1. Co2Pd5GaS2 in I4/mmm: a learned potential, on a structure that the potential relaxed and DFT didn't V_MLIP (MLIP-relaxed geometry, not DFT-relaxed) 13.83 Å³ per atom, formation energy from a machine-learning potential on its own relaxed structure without DFT relaxation -0.361 eV/atom, ML-potential decomposition energy (negative if stable, structure relaxed by the potential and not by DFT) 90 meV per atom